1. La6In2C (Fm-3m): r2SCAN (remark: the crystal is unstable) energy given off on taking up solid Al 0.90 eV per Al atom